Computed values

TaNb7N8 (P-6m2) was studied in PET-OMat-S (machine-learned potential), where its unit cell volume equals 174.5 Å³, its number of formula units Z equals 1 and its volume per atom equals 10.91 Å³. Within B3LYP, Zn₁₆O₁₅S (Cm) is found to have a conventional cell volume (Z = 2) of 811.5 Å³.